Computed values

| crystal | symmetry | method | mean atoms-in-molecules (AIM) charge on Tl [e] | mean atoms-in-molecules (AIM) charge on F [e] |
|---|---|---|---|---|
| TlF (thallous fluoride) | #129 | r2SCAN+rVV10 | 0.80 | -0.80 |